Calculated properties

According to r2SCAN+rVV10 with HSE06 band edges, a Ca self-interstitial (Ca(i)) in SrCa2Se3 (No. 164) (at the chemical potential limit most favorable to the defect) has a formation energy with Fermi level in mid gap of 1.63 eV.

According to r2SCAN+rVV10, ZnIn2Te2Se2 (No. 1) (at a temperature of 300 K) has a lattice thermal conductivity (a) of 3.9 W/(m K), a lattice thermal conductivity (b) of 4.4 W/(m K) and a lattice thermal conductivity (c) of 4.6 W/(m K).